First-principles data

| Crystal | Theory | Remark | S_vib at room temperature [k_B per atom] | E_ZPE [meV per atom] |
|---|---|---|---|---|
| amorphous Zn74Si14W12 oxide | r2SCAN+rVV10 | a learned potential made the glass | 2.59 | 69.2 |
| non-crystalline silicon lanthanum zirconium oxynitride (Si0.51La0.3Zr0.19O1.023N0.551) | r2SCAN+rVV10 | a learned potential made the glass | 2.10 | 83.9 |
| non-crystalline Zr0.37La0.31Al0.25Si0.07O1.72 | r2SCAN+rVV10 | a learned potential made the glass | 2.35 | 70.7 |
| non-crystalline silicon calcium oxynitride (Si0.63Ca0.37O0.815N0.543) | r2SCAN+rVV10 | a learned potential made the glass | 1.83 | 92.4 |
| a-Cu0.57Ta0.37Zr0.06 | r2SCAN | a learned potential made the glass; the alloy has partly unmixed | 4.45 | 27.5 |
| amorphous Co73B15Ga12 | r2SCAN | a learned potential made the glass | 3.28 | 44.4 |
| non-crystalline Si0.6Bi0.25Hf0.15O1.88 | r2SCAN+rVV10 | a learned potential made the glass | 2.25 | 86.4 |
| non-crystalline silicon barium magnesium oxynitride (Si0.72Ba0.19Mg0.09O0.545N0.784) | r2SCAN+rVV10 | a learned potential made the glass | 1.83 | 95.8 |
| non-crystalline silicon-nitrogen (67 at.% Si and 33 at.% N, density 2.327 g/cm³) | r2SCAN+rVV10 | a learned potential made the glass | 1.82 | 83.0 |
| non-crystalline zinc indium gallium oxide (In/(Zn+In+Ga) = 0.29, Ga/(Zn+In+Ga) = 0.21) | r2SCAN+rVV10 | a learned potential made the glass | 2.71 | 61.0 |
| non-crystalline silicon boron yttrium oxynitride (Si0.65B0.29Y0.06O0.951N0.583) | r2SCAN+rVV10 | a learned potential made the glass | 1.46 | 113 |
| non-crystalline aluminum silicon barium oxynitride (Al0.41Si0.32Ba0.27O1.128N0.265) | r2SCAN+rVV10 | a learned potential made the glass | 2.13 | 85.9 |
| non-crystalline Zn0.8Ga0.2Ox | r2SCAN+rVV10 | a learned potential made the glass | 2.77 | 60.5 |
| amorphous In40Sn23Zn23W14 oxide | r2SCAN+rVV10 | a learned potential made the glass | 2.63 | 64.9 |
| amorphous Sb16Se50Te34 | r2SCAN+rVV10 | a learned potential made the glass | 5.71 | 19.9 |
| non-crystalline Al0.38B0.37Si0.25O1.63 | r2SCAN+rVV10 | a learned potential made the glass | 1.64 | 108 |